Simulation summary

When Cs2WSCl5 (space group I4mm) is calculated with r2SCAN+U+rVV10, the energy above hull (E_hull) is 39 meV/atom and the ρ is 4.14 g cm⁻³.

We ran r2SCAN+rVV10 on rhombohedral La2Zn2I (space group R-3m) and found that its energy above hull (E_hull) is 0.0 meV/atom, its cohesive energy per atom is 3.46 eV per atom, its ρ is 6.29 g cm⁻³ and its formation energy with SOC is -0.796 eV per atom.

We ran r2SCAN on monoclinic Fe4GeAs3 (space group Pm) and found that its ΔEf is -0.05 eV per atom.

We ran HSEsol on orthorhombic Sn3GeSi2 (space group C222_1) (remark: doubtful: it includes the strain energy of another functional's geometry) and found that its ΔE relative to the I-4m2 configuration is -0.464 meV/atom.

We ran r2SCAN+rVV10 on TaWSe4 (space group P-6m2) and found that its intraband plasma frequency is 1.73 eV, its rms electron group velocity at EF is 3.17 ×10⁵ m/s, its ρ0 × λ is 53.1 ×10⁻¹⁶ Ω m², its lowest free-carrier plasma energy is 0.64 eV, its highest plasma frequency ωp in any direction is 2.07 eV and its resistivity × MFP along the best axis is 37.3 ×10⁻¹⁶ Ω m².

We ran r2SCAN on monoclinic NaBi3S5 (space group C2/c) and found that its high-frequency dielectric constant ε∞ is 9.84.

When orthorhombic Zr2AgAuIn4 (space group Amm2) is calculated with SOGGA, the cell volume per atom is 20.0 Å3/atom.

When monoclinic NbNi2Te2Se (space group P2_1/m) is calculated with r2SCAN+rVV10, the shortest Ni–Se bond length is 2.38 Å, the shortest Ni–Te bond length is 2.50 Å and the shortest Ni–Nb bond length is 2.60 Å.

When Sc8CuTe3 (space group Pm) is calculated with r2SCAN, the density of states at the Fermi level is 0.84 per eV per atom.

We ran r2SCAN on rhombohedral ScInS2 (space group R3m) (-2.4% biaxial strain in the (0001) plane) and found that its cell volume per atom is 21.9 Å3/atom.

We ran r2SCAN on tetragonal ZnRuTeO6 (space group P4_2nm) and found that its valence-band separation Ev1 − Ev2 within the VBM spin channel is 0.22 eV.

When tetragonal OsAl2 (space group I4/mmm) is calculated with LAK, the ΔEf is -0.68 eV per atom.

When orthorhombic K2Ni3Se4 (space group Fddd) is calculated with r2SCAN, the bulk/shear modulus ratio is 2.37, the speed of longitudinal sound waves is 3.03 km/s, the transverse speed of sound is 1.57 km/s, the average sound velocity is 1.76 km/s, the Debye temperature θD is 183 K and the minimum lattice contribution to the thermal conductivity is 0.42 W m-1 K-1.

We ran r2SCAN on orthorhombic Y6MgAl5 (space group Cmmm) and found that its electron–phonon coupling constant λ is 0.19, its proportion of the total e-ph coupling strength λ carried by the three lowest-lying branches is 16 %, its superconducting critical temperature Tc is 0.00 K, its Tc^aniso is 0.00 K, its phonon-enhanced Sommerfeld coefficient is 12 mJ/(K² mol of formula units) and its total density of states at EF (spin up + spin down) is 0.36 per eV per atom.

When tetragonal Cr3CoIr4 (space group I4/mmm) is calculated with r2SCAN, the volume dependence of the magnetic moment, ∂ln m/∂ln V is 1.64 and the B is 247 GPa.

When holes in AsTeSe3 (space group P21/m) is calculated with r2SCAN with spin–orbit coupling (remark: The undoped crystal's own electrons and holes change the coefficient by 10 μV/K or more up to 10²¹ per cm³ at 300 K, up to 10²¹ at 600 K and up to 10²¹ at 900 K, and the second set's often at heavier doping and lower temperature too. Those values, of which some even have their sign reversed, hang on the overlap, and on giving electrons and holes the same relaxation time. r2SCAN can close a real gap. HSE06 gives these bands no gap), the thermoelectric power at 300 K and a carrier density of 1e+18 cm⁻³ is 1 μV/K, the thermoelectric power at 300 K and a carrier density of 1e+19 cm⁻³ is 1 μV/K, the thermoelectric power at 300 K and a carrier density of 1e+20 cm⁻³ is 1 μV/K and the thermoelectric power at 300 K and a carrier density of 1e+21 cm⁻³ is 0 μV/K.

When trigonal Ga2InP3 (space group P3m1) is calculated with PBEsol, the calculated Eg is 0.86 eV.

We ran r2SCAN+U and HSE06 on trigonal MnInAlF6 (space group P312) and found that its centre of the most intense infrared absorption band is 564 cm⁻¹, its maximum IR mode intensity is 873 km/mol, its summed IR intensity ΣI_IR is 2736 km/mol and its maximum polar-mode LO frequency ωLO is 637 cm⁻¹.

When Sr replacing Y in tetragonal yttrium oxyfluoride is calculated with r2SCAN, against HSE06's band edges, the acceptor ionization energy ΔEA from the valence band edge is 1.39 eV, the min(ET − EV, EC − ET) for the deepest defect level is 1.39 eV, the photon energy ħω_max at the maximum of the defect emission band is 3.59 eV and the classical carrier capture barrier ΔEb is 1.95 eV.

We ran r2SCAN on AlN (space group R3m) and found that its dimensionless Fröhlich coupling strength for electrons is 0.853, its polaron binding energy E_pol (electron) is 97 meV, its polaron-renormalized electron effective mass is 0.56 m0, its Fröhlich electron-phonon coupling parameter for holes is 2.00 and its h⁺ polaron binding energy is 232 meV.

When triclinic rhenium sulfide selenide (space group P-1) is calculated with r2SCAN+rVV10, the CBM effective mass is 0.78 m0.

We ran PBEsol on tetragonal La2Ni3MnSi4 (space group P-4m2) (on the lattice of La2Ni3MnGe4) and found that its average DOS within approximately ±0.2 eV of the Fermi level is 0.581 states/eV per atom, its Hill shear modulus is 54.67 GPa, its Young's modulus E in the Hill approximation is 137.0 GPa, its c11 is 176.6 GPa, its c12 is 33.28 GPa and its c13 is 66.70 GPa.

We ran HSE06 with spin–orbit coupling on orthorhombic BaSnS3 (space group Pnma) and found that its intrinsic electron or hole concentration at 900 K is 6.8e+15 cm^-3.

We ran r2SCAN on tetragonal bilayer strontium ruthenate (space group I4/mmm) and found that its ⟨q_Bader⟩(Sr) is 1.61 e, its ⟨q_Bader⟩(Ru) is 1.84 e and its ⟨q_Bader⟩(O) is -1.22 e.

When tetragonal FrLiCuPo2 (space group I-4m2) is calculated with PET-MAD-S 1.6 (machine-learned potential) (remark: doubtful: it relaxed to a cell whose proportions differ from the given one's by over 8%), the lowest optical-branch frequency at the BZ center (negative for an imaginary mode) is 49.21 cm⁻¹.

When monoclinic Hf3Cu4Zn2 (space group C2/m) is calculated with r2SCAN, the ⟨q_Bader⟩(Hf) is 1.34 e, the ⟨q_Bader⟩(Cu) is -0.75 e and the ⟨q_Bader⟩(Zn) is -0.51 e.

When monoclinic Ge2SiSe6 (space group C2/c) is calculated with r2SCAN+rVV10, the shortest Si–Se bond length is 2.27 Å and the shortest Ge–Se bond length is 2.35 Å.

When the Cu interstitial in a-LaAlO3 is calculated with HSE06 (remark: this method missed its lab check; a learned potential made the glass), the σ of the vertical level E − EV over sites, q = +3 → +2 is 0.08 eV, the σ of the vertical level E − EV over sites, q = +2 → +1 is 0.46 eV, the σ of the vertical level E − EV over sites, q = +1 → +2 is 0.15 eV, the σ of the vertical level E − EV over sites, q = 0 → +1 is 0.29 eV, the σ of the vertical level E − EV over sites, q = 0 → -1 is 0.20 eV and the σ of the vertical level E − EV over sites, q = -1 → 0 is 0.60 eV.

We ran r2SCAN on rhombohedral Zr2Zn15Al2 (space group R-3m) and found that its zz component of the Zr electric-field-gradient tensor in its principal axis system is 1.91 ×10²¹ V/m², its EFG asymmetry parameter η at the Zr site is 0.00, its Zr quadrupolar coupling constant CQ (absolute value) is 8.14 MHz, its highest ν_NQR(Zr) is 2.44 MHz, its zz component of the Al electric-field-gradient tensor in its principal axis system is -1.88 ×10²¹ V/m² and its EFG asymmetry parameter η at the Al site is 0.00.

We ran r2SCAN+rVV10 on the (213) surface of tetragonal Ba4Sb2Te (space group I-42d) and found that its surface formation energy is 0.63 J m-2.

When the cubic SrMg (100)/rhombohedral KLaO2 (10-14) interface is calculated with r2SCAN+rVV10 (remark: this method failed a lab check: work of separation), the work of interfacial separation is 0.78 J m-2.

We ran r2SCAN+rVV10 on orthorhombic tin monoselenide (space group Cmcm) and found that its energy above hull (E_hull) is 128 meV/atom, its cohesive energy per atom is 3.43 eV per atom, its ρ is 4.91 g cm⁻³ and its formation energy with SOC is -0.341 eV per atom. In the lab, SnSe (Pnma) shows a cohesive energy of 619 kJ/mol, or 3.21 eV per atom (heats of formation) and a formation enthalpy of -88.7 kJ/mol (298.15 K). In the lab, SnSe (orthorhombic, Pnma) shows a density of 6.18 g/cm³.